Simulation summary

A neutral Sc-on-In antisite in Sc2Ni2In (P4/mbm) (30-atom cell, from the pure elements) was studied in PET-OMat-S (machine-learned potential), where its E_f equals 0.4 eV.
The neutral O vacancy (V_{O}) (site 2 of 3) in lanthanum yttrium aluminum oxide LaYAl2O6 (Imm2) (60-atom supercell, elemental reference states) was studied in MACE-MPA-0 (machine-learned potential), where its E_f equals 5.7 eV.
A neutral Ru vacancy in RuAl (P4/mmm) (under -2.4% of biaxial strain in the (001) plane, 32-atom cell, Al-rich) was studied in PET-OMAD-S (machine-learned potential), where its E_f equals 0.1 eV.
The neutral O vacancy (V_{O}) (4-fold site) in sodalite-type Ca4Al6O13 (46-atom supercell, elemental reference states) was studied in DFT-PBE, where its E_f equals 5.8 eV.
Within DFT-PBE, neutral P on the I site (P_{I}) in MgCdPI (P3m1) (biaxially strained by -1% in the (0001) plane (ordered-cell indices), supercell of 36 atoms, chemical potentials of the pure elements) is found to have an E_f of 1.3 eV.
The neutral Ga vacancy (V_{Ga}) (site 2 of 2) in 3R-GaSe (28-site supercell, μ_Ga at the Ga-rich limit) was studied in PBE+D3(BJ), where its E_f equals 2.4 eV.
Within DFT-PBEsol, a neutral Al-on-Ru antisite in RuAl2 (I4/mmm) (27-atom cell, Al-rich) is found to have an E_f of 0.6 eV.
Neutral Nb on the Al site (Nb_{Al}) (site 1 of 6) in intermetallic TiTa2NbAl12 (Pmmm) (32-atom supercell, elemental reference states) was studied in DFT-PBE, where its E_f equals 0.8 eV.
Within r²SCAN+U, the neutral O vacancy (V_{O}) in barium chromium oxide Ba2CrO4 (Pnma) (at the O-rich extreme) is found to have an E_f of 5.2 eV.
A neutral Si vacancy (next to 4 Si) in GeSi5 (Imm2) (30-atom cell, Si-rich) was studied in PET-MAD-S 1.6 (machine-learned potential), where its E_f equals 4.0 eV.
The neutral N vacancy (V_{N}) (next to 1 Hf and 5 Zr) in ordered Hf0.25Zr0.75N (P-1) (32-atom supercell, elemental reference states) was studied in DFT-PBEsol, where its E_f equals 3.5 eV.
Within DFT-r2SCAN, neutral interstitial S (S_{i}) in copper chromium sulfide CuCrS2 (R3m) (28-atom supercell, elemental reference states) is found to have an E_f of 1.9 eV.
A neutral N vacancy (next to 2 Ge and 1 Si) in Ge3Si3N8 (P-6) (28-atom cell, from the pure elements) was studied in SevenNet-l3i5 (machine-learned potential), where its E_f equals 2.8 eV.
A neutral Ga vacancy in GaAl3P2Sb2 (P-4m2) (32-atom cell, from the pure elements) was studied in PET-OMAD-S (machine-learned potential), where its E_f equals 1.8 eV.
Within rSCAN, a neutral Sr interstitial in Ba2SrHfTi2O9 (P3m1) (30-atom cell, from the pure elements) (remark: doubtful: it includes the strain energy of another functional's geometry) is found to have an E_f of 4.7 eV.
Within DFT-PBE, the neutral O vacancy (V_{O}) in lithium niobite (LiNbO2) (32-atom supercell, elemental reference states) (remark: doubtful: it includes the strain energy of another functional's geometry) is found to have an E_f of 5.8 eV.
A neutral O vacancy (site 2 of 6) in Hf3ZrO8 (Amm2) (24-atom cell, from the pure elements) was studied in DFT-PBE, where its E_f equals 5.8 eV.
Within DFT-r2SCAN, a neutral O vacancy in V2Si2O9 (P3m1) (O-rich) is found to have an E_f of 2.1 eV.
Within SevenNet-l3i5 (machine-learned potential), the neutral Ta vacancy (V_{Ta}) in intermetallic TaAl (P4/mmm) (32-site supercell, μ_Ta at the Ta-rich limit) is found to have an E_f of 1.8 eV.
Neutral interstitial N (N_{i}) in beta-Si3N4 (P6_3/m) (28-site supercell, μ_Si at the Si-rich limit) was studied in DFT-PBEsol, where its E_f equals 7.2 eV.
A neutral Se vacancy (site 3 of 3) in La3CuGeSe7 (P63) (24-atom cell, from the pure elements) was studied in vdW-DF-C09 (remark: doubtful: it includes the strain energy of another functional's geometry), where its E_f equals 1.7 eV.
Within DFT-PBEsol, the neutral N vacancy (V_{N}) (next to 2 Al and 4 Sc) in ordered Sc0.5Al0.5N (P4/mmm) (32-atom supercell, elemental reference states) is found to have an E_f of 3.6 eV.
Neutral interstitial Zr (Zr_{i}) in ordered Hf0.75Zr0.25Se2 (C2/m) (24-atom supercell, elemental reference states) was studied in DFT-PBE (remark: doubtful: it includes the strain energy of another functional's geometry), where its E_f equals -1.0 eV.
A neutral Mg-on-Ca antisite in CaMg2Bi2 (P-3m1) (30-atom cell, from the pure elements) was studied in DFT-PBEsol (remark: doubtful), where its E_f equals 1.8 eV.